{"formula": "Zr2N2S", "sg": "No. 194", "xc": "AMSET without the carriers' screening of phonons (r2SCAN's bands fitted to HSE06's, with spin-orbit coupling)", "relative contribution of polar optical phonons to electron scattering in the pure crystal at 600 K [%]": 99, "AMSET n-type PF_best/PF_worst at 600 K and the optimal doping for the best axis": 3.6, "peak n-type thermoelectric power factor S²σ at 600 K along the most favorable axis, from AMSET [μW/(cm K²)]": 12.5, "electrical conductivity at an electron concentration of 10¹⁹ cm⁻³ and 600 K (AMSET) [S/cm]": 64, "AMSET-calculated mobility at 600 K for an electron concentration of 10¹⁹ cm⁻³ [cm2/V·s]": 40}